Calculations on Ag2HfWO6 (space group R-3) with GGA-PBEsol (remark: doubtful: two programs disagree under PBEsol) yield a static k value of 114.1. With r2SCAN and r2SCAN+rVV10, we obtain for layered double perovskite Cs4CdSb2Cl12 a static k value of 8.4. With r2SCAN and r2SCAN+rVV10, we obtain for P (space group Pm) a static k value of 7.9. When P (white, alpha-P4, I-43m) is measured, the static permittivity is 4.1 (293 K). With r²SCAN, we obtain for Sr2Pd3O8 (space group R-3m) a static k value of 10.7. With r²SCAN, we obtain for ordered BeTe0.5S0.5 (space group I-42d) a static k value of 8.1. With GGA-PBEsol, we obtain for YAuO2 (space group P63/mmc) (+3% uniaxial strain along [11-20]) a static k value of 12.4. Calculations on CaMg7SeSTe6 (space group Pm) with r²SCAN yield a static k value of 7.4. With r²SCAN, we obtain for BaGeOF4 (space group Pbcm) a static k value of 9.6.